Computed values

DFT-r2SCAN gives the (301) surface of Zr2TaSi2 in P4/mbm a γ_surf of 2.44 J/m².

DFT-r2SCAN gives Mg3Al8 in C2/m, monoclinic a C46 of -2.2 GPa.

In the lab, unstrained CdTe (F-43m) shows a band gap of 1.45 eV (298 K). DFT-HSE06 gives zinc-blende CdTe in F-43m, cubic (uniaxial strain ε = +1.5% along [110]) a calculated minimum direct band gap of 1.462 eV.

DFT-HSE06 predicts that Li5CoCl8 in Cmmm, orthorhombic has a calculated minimum direct band gap of 3.78 eV and a calculated SOC-corrected band gap of 3.62 eV.

DFT-r2SCAN predicts that ordered NiSb0.5As0.5 in Pbcm, orthorhombic has a CIELAB lightness L* of 81, an a* coordinate in CIELAB color space of 0.00, a b* (CIELAB color) of 20 and a CIELAB chroma C* of 20.

DFT-r2SCAN gives WCo7 in P-6m2, hexagonal a one-dimensional r.m.s. amplitude of vibration of tungsten atoms at 298 K of 0.058 Å and a one-dimensional r.m.s. amplitude of vibration of cobalt atoms at 298 K of 0.066 Å.

DFT-r2SCAN gives YHfAl in P4/nmm, tetragonal a ΔEf of -0.27 eV per atom.

DFT-r2SCAN predicts that MgGaAlO4 in P4122, tetragonal (remark: signs depend on the cell's orientation) has an ionic contribution to the Pockels coefficient r41 of 0.03 pm/V.

r²SCAN+rVV10 gives CuHg2AlTe4 in Pmn21, orthorhombic a max. phonon frequency of 316 1/cm, a highest long-wavelength LO phonon frequency ωLO of 316 1/cm, an arithmetic mean of the phonon frequencies of 121 1/cm, a Debye characteristic temperature from the first moment of the phonon spectrum of 232 K, a maximum phonon gap of 115 1/cm and an E_ZPE of 22.5 meV per atom.

DFT-r2SCAN predicts that Na2LaSmS4 in P2/m, monoclinic (remark: 4f levels left out) has an E_hull of 4 meV per atom and a mass per unit volume of 3.90 g/cm3.

DFT-HSE06 gives KLiO in I4/mmm a calculated bandgap energy of 2.85 eV.

r²SCAN+rVV10 predicts that Cu2Ga2Se7Cl8 in C2/c has an occupied Se 4p band centre relative to the VBM of -3.28 eV, a Cl 3p orbital occupancy per atom of 5.4 and an occupied Cl 3p band centre relative to the VBM of -3.17 eV.

DFT-r2SCAN predicts that Ag3GeF6 in Pnnm, orthorhombic has a shear modulus of 11.2 GPa, a tensile modulus of 31.7 GPa, a Poisson's ratio of 0.41, a mass per unit volume of 6.18 g/cm3, an inverse volume compressibility of 57.9 GPa and a universal anisotropy factor AU of 3.7.

DFT-PBE gives Cs2Ba3(P2O7)2 in P212121 a ΔEf of -2.63 eV per atom.

r²SCAN+rVV10 with HSE06 band edges gives a film of NbAs2 (001) (C2/m) on InGaAs2 (112) (P-4m2) [zincblende (110)] (remark: this method failed a lab check: a barrier's change between two metals on one substrate) a Schottky barrier Φn of 0.08 eV and a Schottky barrier Φp of 0.48 eV.

r²SCAN+SOC predicts that anti-K2NiF4-type K4OBr2 has an intrinsic Seebeck coefficient at 900 K of -484 μV/K.

DFT-r2SCAN predicts that Sc4Pd2AuIn in R-3m, rhombohedral has a principal EFG component Vzz at the Pd site of 0.60 ×10²¹ V/m², a Pd-site field-gradient asymmetry parameter of 0.00, a magnitude of e²qQ/h at the Pd site of 9.56 MHz, a highest-frequency Pd NQR line of 2.87 MHz, a principal EFG component Vzz at the In site of -3.64 ×10²¹ V/m² and an In-site field-gradient asymmetry parameter of 0.00.

r²SCAN+rVV10 predicts that Sr2CaInO in P4/mmm, tetragonal has a principal EFG component Vzz at the O site of -1.10 ×10²¹ V/m², an O-site field-gradient asymmetry parameter of 0.00, a magnitude of e²qQ/h at the O site of 0.679 MHz and a highest-frequency O NQR line of 0.204 MHz.

DFT-r2SCAN gives CdBeSe2 in Cm a mean atoms-in-molecules (AIM) charge on Cd of 0.80 e, a mean atoms-in-molecules (AIM) charge on Be of 1.64 e and a mean atoms-in-molecules (AIM) charge on Se of -1.22 e.

r²SCAN+rVV10 gives Sr3La3ScTe8 in R-3m, rhombohedral a real relative permittivity (n² − k²) at 633 nm of 5.6 and an imaginary part of the dielectric constant at a wavelength of 633 nm of 0.68.

DFT-r2SCAN predicts that Al on Zn's site next to interstitial H in zinc-blende ZnS in F-43m has a (2+/0) charge transition level above the VBM of 0.89 eV.

r²SCAN+U predicts that MnFeSc2O6 in Pmn21, orthorhombic (remark: the magnetic order is undecided) has a total magnetic moment per atom of 0.03 μB/atom.

DFT-r2SCAN gives Ba3Au4Al2 in C2/m a mean atoms-in-molecules (AIM) charge on Ba of 1.28 e, a mean atoms-in-molecules (AIM) charge on Au of -1.63 e and a mean atoms-in-molecules (AIM) charge on Al of 1.33 e.

r²SCAN+rVV10 predicts that BaSe2 in C2/c, monoclinic (300 K) has a cubic force at classical thermal amplitudes (% of harmonic) of 28, a Γ_4ph as a percentage of Γ_total for heat-carrying phonons of 11 and a wave-like tunneling share of κL in percent of 6.

DFT-r2SCAN gives Nb3Ru4Zn in I4/mmm, tetragonal a CIELAB lightness L* of 82, an a* coordinate in CIELAB color space of -1, a b* (CIELAB color) of 1 and a CIELAB chroma C* of 1.

HSE06+SOC gives holes in MgHgTe2 in P-4m2 a maximum power factor divided by relaxation time at 300 K of 6.3 ×10¹⁰ W/(m K² s), a maximum power factor divided by relaxation time at 600 K of 18 ×10¹⁰ W/(m K² s) and a maximum power factor divided by relaxation time at 900 K of 36 ×10¹⁰ W/(m K² s).

DFT-r2SCAN predicts that LuMoO4 in P-1, triclinic has a mass per unit volume of 7.42 g/cm3, an E_compound − E_competing phases of 69 meV per atom and an energy of cohesion of 6.38 eV per atom.

PET-OMAD-S (machine-learned potential) predicts that ordered Sn0.4Si0.1Ge0.5 in R3m, rhombohedral (2 GPa) (remark: without LO-TO splitting) has an ω_max(Γ) of 372 1/cm.

r²SCAN+U+rVV10 gives NaFe2(SO3)2(OH)·H2O in P-1, triclinic an atomic volume of 11.2 Å3/atom.

DFT-r2SCAN gives Li2PaWO6 in P-1, triclinic a vibrational contribution to the free energy at 50 K of 61 meV per atom, a vibrational contribution to the free energy at 100 K of 60 meV per atom, a vibrational contribution to the free energy at 200 K of 50 meV per atom, a vibrational contribution to the free energy at 298 K of 33 meV per atom, a vibrational contribution to the free energy at 600 K of -57 meV per atom and a vibrational contribution to the free energy at 1000 K of -232 meV per atom.

mBEEF gives CsLiSe in P42/mmc, tetragonal a conduction-band effective mass of 0.39 m_0.

r²SCAN+rVV10 gives F-43m ZnTe(100) on Fd-3m Si(100) a shortest nearest-neighbour distance across the interface of 2.32 Å and an interface dipole of -0.671 eV.